DFT results

r²SCAN+U+rVV10 run on monoclinic KSrMnCl₆ (space group C2/c, #15) finished: magnetic moment = 0.44 μB per atom
r²SCAN-L run on trigonal RuRh₄Ni₅ (space group P3m1, #156), (0001) plane strained biaxially by +2.25% (remark: doubtful) finished: magnetic moment = 0.40 μB per atom
DFT-r2SCAN run on La3Fe2 (space group C2/m) finished: magnetic moment = 0.00 μB per atom
r²SCAN+rVV10 run on monoclinic Sn₂OS₃ (space group P2₁/m, #11) finished: magnetic moment = 0.00 μB per atom
optB86b-vdW run on rhombohedral Ge₄SiSb₃ (space group R3m, #160) finished: magnetic moment = 0.00 μB per atom
DFT-r2SCAN run on Y5In2O (space group Pnma) (remark: the magnetic order is undecided) finished: magnetic moment = 0.13 μB per atom
r²SCAN+U+rVV10 run on monoclinic K₃Na₃CrBr₈ (space group C2/m, #12) finished: magnetic moment = 0.27 μB per atom
r²SCAN+rVV10 run on monoclinic MnTaTe₄ (space group C2/m, #12) finished: magnetic moment = 0.67 μB per atom
DFT-r2SCAN run on Mo3Cr3Si2 (space group R32) finished: magnetic moment = 0.04 μB per atom
r²SCAN+U run on cobaltkieserite (CoSO₄·H₂O) finished: magnetic moment = 0.00 μB per atom
DFT-r2SCAN run on Sr2InRhO6 (space group P21/c) finished: magnetic moment = 0.00 μB per atom
rMS-RPBEl run on tetragonal Co₆AlGa (space group P4/mmm, #123), (110) plane strained biaxially by -0.75% finished: magnetic moment = 1.07 μB per atom